DFT results

crystal; space group; system; functional; remark; formation energy calculated with the BEEF-vdW functional [eV per atom]; BEEF-vdW ensemble standard deviation of the formation energy [eV per atom]; spread in the energy relative to the mixture of competing phases [meV per atom]; proportion of ensemble members predicting it to be more stable than the competing-phase mixture [%]
InSb2Se; P4/mmm; compare: mixture; BEEF-vdW; relaxed again to a volume 8% larger than its try's; -0.134; 0.058; 43; 0.00